When a B atom occupying a Si lattice site next to a B atom occupying a Si lattice site in 3C-SiC is calculated with HSE06, the binding energy of the complex (> 0 is attractive) for B_Si⁰ + B_Si⁰ -> (B_Si–B_Si)⁰ is 0.90 eV, the binding energy of the complex (> 0 is attractive) for B_Si⁻ + B_Si⁰ -> (B_Si–B_Si)⁻ is 0.25 eV and the binding energy of the complex (> 0 is attractive) for B_Si⁻ + B_Si⁻ -> (B_Si–B_Si)²⁻ is -0.54 eV.
We ran r2SCAN on DyRuAsO (#129) and found that its bare plasma frequency ω_pl is 2.83 eV, its square root of the mean-square Fermi velocity is 4.63 ×10⁵ m/s, its ρ_0 × λ is 29.4 ×10⁻¹⁶ Ω m², its ω_p,min is 0.42 eV, its Drude plasma energy (maximum over directions) is 3.45 eV and its ρλ product along the best axis is 19.8 ×10⁻¹⁶ Ω m².